formula & symmetry & system & theory & remark & result \\
\hline
GaSr2GeN & P2_1/m & - & r²SCAN shifted to the HSE06 gap & - & refractive index extrapolated to infinite wavelength 3.29; high-frequency dielectric constant 10.8; refractive index n (λ = 589 nm) 3.11; birefringence Δn at long wavelengths 0.867; birefringence at 589 nm 0.652; absorption threshold for vertical transitions at α = 1 μm⁻¹ 1.37 eV \\
YAgTe2O8 & I-4 & - & r2SCAN meta-GGA & - & average volume per atom 13.2 A^3/atom \\
ZnAgCsS2 & Cmme & - & r²SCAN+rVV10 & - & effective mass of electrons along the crystallographic c axis 0.46 m0; me* along a 0.49 m0; electron effective mass along b 0.52 m0 \\
Hf2NbBi & P4/mmm & on the lattice of Hf2NbSb & HSE06 hybrid DFT & - & lowest ω_opt(Γ) (< 0 if imaginary) 102.5 cm^-1 \\
TiV3Mo2C3 & P3m1 & - & MACE-MPA-0 (machine-learned potential) & - & average volume per atom 11.8 A^3/atom \\
AuCuCa2As2 & P-6m2 & - & r2SCAN meta-GGA & metallic, and in good metals electrons carry most of the heat & bulk-to-shear modulus ratio 1.83; longitudinal wave velocity 4.31 km s⁻¹; transverse speed of sound 2.42 km s⁻¹; average elastic wave velocity vm 2.70 km s⁻¹; θ_Debye 290 K; minimum lattice thermal conductivity κ_min 0.66 W/(m K) \\
ZrSiC2 & Pmn21 & - & DFT (PBEsol) & - & N(E) within ~0.2 eV of EF 0.202 states/eV per atom \\
ScAuIn5 & P4/mmm & - & PET-OMAD-S (machine-learned potential) & - & average volume per atom 22.8 A^3/atom \\